Simulation summary

Sm2ZnNiO6 in P21/c | hybrid DFT (HSE06) (remark: 4f levels left out) | theoretical smallest direct gap: 2.80 eV | theoretical band gap in the presence of spin-orbit coupling: 2.43 eV
Ni2VTeSe2 in P2_1/m, #11 | r²SCAN+rVV10 | Ni 3d orbital occupancy per atom: 8.8 | occupied Ni 3d band centre relative to E_F: -2.16 eV | V 3d orbital occupancy per atom: 3.9 | occupied V 3d band centre relative to E_F: -2.14 eV | Te 5s orbital occupancy per atom: 1.8 | occupied Te 5s band centre relative to E_F: -11.77 eV
In3AlP4 in P-43m | B3LYP | formation energy: -0.52 eV atom⁻¹
Ni12Pt3Zn in P4/mmm, #123 | DFT (r2SCAN) | average partial charge on nickel by Bader partitioning: 0.15 e | average partial charge on platinum by Bader partitioning: -0.68 e | average partial charge on zinc by Bader partitioning: 0.30 e
Rb3CeF6 in Fm-3m, #225 | hybrid DFT (HSE06) | maximum absolute local magnetic moment on Ce (atomic-sphere integration): 0.93 Bohr magnetons
Ag2RuF8 in C2/m, #12 | DFT (r2SCAN) | intraband plasma frequency: 1.64 eV | RMS Fermi velocity: 4.02 ×10⁵ m/s | product of electrical resistivity ρ and carrier mean free path λ: 72.7 ×10⁻¹⁶ Ω m² | ħω_p,min: 0.01 eV | ħω_p (max): 2.84 eV | best-axis ρλ: 24.4 ×10⁻¹⁶ Ω m²
AgC2N3 in P3_121, #152 | r²SCAN+rVV10 | electric field gradient V_zz at Ag: -22.8 ×10²¹ V/m² | EFG asymmetry parameter η at the Ag site: 0.17 | electric field gradient V_zz at C: -2.61 ×10²¹ V/m² | EFG asymmetry parameter η at the C site: 0.19
AlN in F-43m, temperature: 300, grain: 20 | r²SCAN+rVV10 | maximum directional lattice thermal conductivity at 300 K from the Boltzmann transport equation with r2SCAN: 321.34 W/m-K | lattice contribution to the thermal conductivity at 300 K (directional average, single isotope per element, r2SCAN + BTE): 321.69 W/m-K | four-phonon scattering fraction for heat-carrying modes at 300 K from the Boltzmann transport equation with r2SCAN: 2.0 % | Λ_50 at 300 K (phonon BTE, r2SCAN): 173.4 nm | κ_L along a at 300 K (BTE, r2SCAN): 321.34 W/m-K | κ_L along b at 300 K (r2SCAN, phonon BTE): 321.34 W/m-K; vs measured: AlN (P63mc): thermal conductivity = 170 W/(m K) (manufacturer's data)